Q: What does HSE06 hybrid DFT give for TeCl4 [C2/c, no. 15] (remark: it relaxed far from the starting structure)?
A: The calculated band gap is 4.13 eV.

Q: What does r2SCAN meta-GGA give for NaRhBi [P4/nmm]?
A: The mean Bader charge (Na) is 0.80 e, the mean Bader charge (Rh) is -0.52 e and the mean Bader charge (Bi) is -0.28 e.